## Tl$_{2}$ThPuSe$_{4}$ [P2/m, #10]
r²SCAN+rVV10 results
Fermi-level DOS projected onto Tl 6s orbitals (per eV per Tl atom): 0.001
Fermi-level DOS projected onto Tl 6p orbitals (per eV per Tl atom): 0.017
Fermi-level DOS projected onto Th 6d orbitals (per eV per Th atom): 0.30
Fermi-level DOS projected onto Th 5f orbitals (per eV per Th atom): 0.077
Fermi-level DOS projected onto Pu 6d orbitals (per eV per Pu atom): 0.16
Fermi-level DOS projected onto Pu 5f orbitals (per eV per Pu atom): 1.16

## LaMgCu$_{2}$Zn$_{2}$ [P-3m1, #164]
DFT (r2SCAN) results
Fermi-level DOS projected onto La 5d orbitals (per eV per La atom): 1.60
Fermi-level DOS projected onto La 4f orbitals (per eV per La atom): 0.11
Fermi-level DOS projected onto Cu 3d orbitals (per eV per Cu atom): 0.094
Fermi-level DOS projected onto Zn 3d orbitals (per eV per Zn atom): 0.010

## Ba$_{2}$Sr$_{2}$Cu$_{3}$CoO$_{12}$ [Pm, #6]
DFT (r2SCAN) results
Fermi-level DOS projected onto Ba 5d orbitals (per eV per Ba atom): 0.028
Fermi-level DOS projected onto Sr 4d orbitals (per eV per Sr atom): 0.026
Fermi-level DOS projected onto Cu 3d orbitals (per eV per Cu atom): 0.44
Fermi-level DOS projected onto Co 3d orbitals (per eV per Co atom): 0.49
Fermi-level DOS projected onto O 2p orbitals (per eV per O atom): 0.64

## MgCu$_{8}$Zn$_{2}$ [Immm, #71]
DFT (r2SCAN) results
Fermi-level DOS projected onto Cu 3d orbitals (per eV per Cu atom): 0.082
Fermi-level DOS projected onto Zn 3d orbitals (per eV per Zn atom): 0.007

## Cu$_{7}$Zn$_{2}$Ga$_{2}$ [Imm2, #44]
DFT (r2SCAN) results
Fermi-level DOS projected onto Cu 3d orbitals (per eV per Cu atom): 0.088
Fermi-level DOS projected onto Zn 3d orbitals (per eV per Zn atom): 0.008
Fermi-level DOS projected onto Ga 4s orbitals (per eV per Ga atom): 0.078
Fermi-level DOS projected onto Ga 4p orbitals (per eV per Ga atom): 0.45

## Y$_{6}$MnSb$_{2}$ [P-62m, #189]
r²SCAN+rVV10 results
Fermi-level DOS projected onto Y 4d orbitals (per eV per Y atom): 0.39
Fermi-level DOS projected onto Mn 3d orbitals (per eV per Mn atom): 0.12
Fermi-level DOS projected onto Sb 5s orbitals (per eV per Sb atom): 0.002
Fermi-level DOS projected onto Sb 5p orbitals (per eV per Sb atom): 0.043

## La$_{6}$IrPd$_{5}$ [Immm, #71]
DFT (r2SCAN) results
Fermi-level DOS projected onto La 5d orbitals (per eV per La atom): 0.83
Fermi-level DOS projected onto La 4f orbitals (per eV per La atom): 0.093
Fermi-level DOS projected onto Ir 5d orbitals (per eV per Ir atom): 0.25
Fermi-level DOS projected onto Pd 4d orbitals (per eV per Pd atom): 0.16

## In$_{9}$Sn$_{2}$Bi [P4/mmm, #123]
DFT (r2SCAN) results
Fermi-level DOS projected onto In 5s orbitals (per eV per In atom): 0.13
Fermi-level DOS projected onto In 5p orbitals (per eV per In atom): 0.25
Fermi-level DOS projected onto Sn 5s orbitals (per eV per Sn atom): 0.067
Fermi-level DOS projected onto Sn 5p orbitals (per eV per Sn atom): 0.49
Fermi-level DOS projected onto Bi 6s orbitals (per eV per Bi atom): 0.037
Fermi-level DOS projected onto Bi 6p orbitals (per eV per Bi atom): 0.57

## Nb$_{12}$InGa$_{3}$ [Pmmm, #47]
DFT (r2SCAN) results
Fermi-level DOS projected onto Nb 4d orbitals (per eV per Nb atom): 1.53
Fermi-level DOS projected onto In 5s orbitals (per eV per In atom): 0.032
Fermi-level DOS projected onto In 5p orbitals (per eV per In atom): 0.48
Fermi-level DOS projected onto Ga 4s orbitals (per eV per Ga atom): 0.048
Fermi-level DOS projected onto Ga 4p orbitals (per eV per Ga atom): 0.42

## HoPtSi [Pnma, #62]
DFT (r2SCAN) results
Fermi-level DOS projected onto Ho 5d orbitals (per eV per Ho atom): 0.47
Fermi-level DOS projected onto Pt 5d orbitals (per eV per Pt atom): 0.23
Fermi-level DOS projected onto Si 3p orbitals (per eV per Si atom): 0.36

## SrCu$_{4}$Si$_{2}$ [Cmmm, #65]
DFT (r2SCAN) results
Fermi-level DOS projected onto Sr 4d orbitals (per eV per Sr atom): 0.45
Fermi-level DOS projected onto Cu 3d orbitals (per eV per Cu atom): 0.11
Fermi-level DOS projected onto Si 3p orbitals (per eV per Si atom): 0.43

## La$_{6}$RhIrIn$_{2}$ [R-3, #148]
DFT (r2SCAN) results
Fermi-level DOS projected onto La 5d orbitals (per eV per La atom): 0.87
Fermi-level DOS projected onto La 4f orbitals (per eV per La atom): 0.11
Fermi-level DOS projected onto Rh 4d orbitals (per eV per Rh atom): 0.13
Fermi-level DOS projected onto Ir 5d orbitals (per eV per Ir atom): 0.10
Fermi-level DOS projected onto In 5s orbitals (per eV per In atom): 0.018
Fermi-level DOS projected onto In 5p orbitals (per eV per In atom): 0.61

## MgAg$_{6}$Sn$_{2}$ [P4$_{2}$/mnm, #136]
DFT (r2SCAN) results
Fermi-level DOS projected onto Ag 4d orbitals (per eV per Ag atom): 0.047
Fermi-level DOS projected onto Sn 5s orbitals (per eV per Sn atom): 0.076
Fermi-level DOS projected onto Sn 5p orbitals (per eV per Sn atom): 0.53

## Sc$_{5}$Mg$_{2}$Rh$_{2}$Cu [P4/mbm, #127]
DFT (r2SCAN) results
Fermi-level DOS projected onto Sc 3d orbitals (per eV per Sc atom): 0.99
Fermi-level DOS projected onto Rh 4d orbitals (per eV per Rh atom): 0.25
Fermi-level DOS projected onto Cu 3d orbitals (per eV per Cu atom): 0.093

## LiLuCu$_{2}$As$_{2}$ [P-3m1, #164]
DFT (r2SCAN) results
Fermi-level DOS projected onto Lu 5d orbitals (per eV per Lu atom): 0.11
Fermi-level DOS projected onto Lu 4f orbitals (per eV per Lu atom): 0.00
Fermi-level DOS projected onto Cu 3d orbitals (per eV per Cu atom): 0.018
Fermi-level DOS projected onto As 4s orbitals (per eV per As atom): 0.001
Fermi-level DOS projected onto As 4p orbitals (per eV per As atom): 0.043

## SrCa2AlO [P4/mmm]
DFT (r2SCAN) results
Fermi-level DOS projected onto Sr 4d orbitals (per eV per Sr atom): 0.69
Fermi-level DOS projected onto Ca 3d orbitals (per eV per Ca atom): 0.28
Fermi-level DOS projected onto Al 3p orbitals (per eV per Al atom): 1.21
Fermi-level DOS projected onto O 2p orbitals (per eV per O atom): 0.008

## CaRh$_{3}$GaGe [P-6m2, #187]
DFT (r2SCAN) results
Fermi-level DOS projected onto Ca 3d orbitals (per eV per Ca atom): 0.16
Fermi-level DOS projected onto Rh 4d orbitals (per eV per Rh atom): 0.52
Fermi-level DOS projected onto Ga 4s orbitals (per eV per Ga atom): 0.040
Fermi-level DOS projected onto Ga 4p orbitals (per eV per Ga atom): 0.35
Fermi-level DOS projected onto Ge 4s orbitals (per eV per Ge atom): 0.043
Fermi-level DOS projected onto Ge 4p orbitals (per eV per Ge atom): 0.35

## MgPdZn$_{6}$ [C2/m, #12]
DFT (r2SCAN) results
Fermi-level DOS projected onto Pd 4d orbitals (per eV per Pd atom): 0.14
Fermi-level DOS projected onto Zn 3d orbitals (per eV per Zn atom): 0.005

## Au2ZrGa [I4/mmm]
DFT (r2SCAN) results
Fermi-level DOS projected onto Au 5d orbitals (per eV per Au atom): 0.10
Fermi-level DOS projected onto Zr 4d orbitals (per eV per Zr atom): 0.88
Fermi-level DOS projected onto Ga 4s orbitals (per eV per Ga atom): 0.11
Fermi-level DOS projected onto Ga 4p orbitals (per eV per Ga atom): 0.29

## Rh5Zn6 [Immm]
DFT (r2SCAN) results
Fermi-level DOS projected onto Rh 4d orbitals (per eV per Rh atom): 0.80
Fermi-level DOS projected onto Zn 3d orbitals (per eV per Zn atom): 0.020

## Ca2AuAl7 [P4mm]
DFT (r2SCAN) results
Fermi-level DOS projected onto Ca 3d orbitals (per eV per Ca atom): 0.24
Fermi-level DOS projected onto Au 5d orbitals (per eV per Au atom): 0.049
Fermi-level DOS projected onto Al 3p orbitals (per eV per Al atom): 0.20

## SrPdBi$_{3}$ [Pmn2$_{1}$, #31]
r²SCAN+rVV10 results
Fermi-level DOS projected onto Sr 4d orbitals (per eV per Sr atom): 0.23
Fermi-level DOS projected onto Pd 4d orbitals (per eV per Pd atom): 0.24
Fermi-level DOS projected onto Bi 6s orbitals (per eV per Bi atom): 0.047
Fermi-level DOS projected onto Bi 6p orbitals (per eV per Bi atom): 0.51

## Al2AuGaYb [I4mm, No. 107]
DFT (r2SCAN) results
Fermi-level DOS projected onto Yb 5d orbitals (per eV per Yb atom): 0.31
Fermi-level DOS projected onto Yb 4f orbitals (per eV per Yb atom): 1.24
Fermi-level DOS projected onto Au 5d orbitals (per eV per Au atom): 0.066
Fermi-level DOS projected onto Ga 4s orbitals (per eV per Ga atom): 0.016
Fermi-level DOS projected onto Ga 4p orbitals (per eV per Ga atom): 0.29
Fermi-level DOS projected onto Al 3p orbitals (per eV per Al atom): 0.21

## Ta$_{4}$NbSe$_{10}$ [R3m, #160]
r²SCAN+rVV10 results
Fermi-level DOS projected onto Ta 5d orbitals (per eV per Ta atom): 1.01
Fermi-level DOS projected onto Nb 4d orbitals (per eV per Nb atom): 0.80
Fermi-level DOS projected onto Se 4p orbitals (per eV per Se atom): 0.13